Calculated properties

PdCuGa (P3m1)
functional: r²SCAN
formation energy relative to the convex hull: 92 meV/atom
atomization energy per atom: 3.96 eV atom⁻¹
DOS at the Fermi level: 0.33 per eV per atom
unenhanced Sommerfeld coefficient γ: 2.34 mJ/(mol K²)
theoretical density: 9.73 g/cc

Nb5Al4 (P6_3/mcm)
functional: r²SCAN
formation energy relative to the convex hull: 63 meV/atom
atomization energy per atom: 5.49 eV atom⁻¹
DOS at the Fermi level: 0.52 per eV per atom
unenhanced Sommerfeld coefficient γ: 11.07 mJ/(mol K²)
theoretical density: 6.24 g/cc